When Ta<sub>3</sub>Cu (Pm-3m, #221) is calculated with DFT (r2SCAN), the conventional cell volume (Z = 1) is 66.44 Å³ and the volume per atom is 16.61 Å³. We ran DFT-PBEsol on Ge<sub>3</sub>Si<sub>4</sub>C<sub>3</sub> (R3m, #160) and found that its unit cell volume (hexagonal axes, 30 atoms) is 442.3 Å³. When Y<sub>2</sub>Mg<sub>3</sub>Si<sub>2</sub> (P-1, #2) is calculated with DFT (r2SCAN), the conventional cell volume (Z = 1) is 154.5 Å³ and the volume per atom is 22.07 Å³. When Be<sub>2</sub>Si<sub>2</sub>P<sub>3</sub>Bi (C2, #5) is calculated with DFT (r2SCAN), the volume of the conventional unit cell is 301.2 Å³ and the number of atoms in the cell is 16. We ran DFT (r2SCAN) on Rb<sub>4</sub>CuZn<sub>3</sub>F<sub>12</sub> (I4/mmm, #139) and found that its cell volume V (40 atoms) is 555.2 Å³. When Ru<sub>3</sub>Co (P-6m2, #187) is calculated with DFT-PBEsol, the unit cell volume (4 atoms) is 50.69 Å³. When Y3In2Al (P4/mmm) is calculated with AM05, the cell volume (Z = 1) is 147.3 Å³. When InAl<sub>3</sub>N<sub>4</sub> (Pm, #6) is calculated with MACE-MPA-0+D3(BJ) (machine-learned potential), the volume of the conventional unit cell is 92.96 Å³, the number of formula units Z is 1 and the volume per atom is 11.62 Å³. When MoNi4 (I4/m) is calculated with DFT (LDA), the conventional cell volume is 109.4 Å³ and the number of atoms in the cell is 10. When Ga<sub>6</sub>SbAs<sub>5</sub> (Cm, #8) is calculated with DFT (r2SCAN), the volume of the unit cell (24 atoms) is 576.5 Å³ and the volume per atom is 24.02 Å³. We ran DFT-PBEsol on Al<sub>5</sub>NP<sub>4</sub> (I-4, #82) and found that its unit cell volume (Z = 2) is 357.4 Å³. We ran PET-OMat-S (machine-learned potential) on Mn3Sn (P63/mmc) and found that its volume of the conventional unit cell (8 atoms) is 112.2 Å³ and its volume per atom is 14.02 Å³. We ran DFT-PBEsol on LaYTe<sub>2</sub>O<sub>2</sub> (Aea2, #41) and found that its unit cell volume is 516.2 Å³ and its number of formula units Z is 4. We ran SCAN on In<sub>3</sub>NSb<sub>2</sub> (Immm, #71) and found that its cell volume V (12 atoms) is 279.6 Å³ and its volume per atom is 23.30 Å³. When NbW<sub>2</sub> (Fmmm, #69) is calculated with DFT-PBEsol, the volume of the unit cell is 194.3 Å³ and the number of formula units Z is 4. We ran rev-vdW-DF2 on TiS<sub>2</sub> (titanium disulfide) (P6<sub>3</sub>mc, #186) and found that its volume of the conventional unit cell is 115.9 Å³, its number of atoms in the cell is 6 and its volume per atom is 19.32 Å³.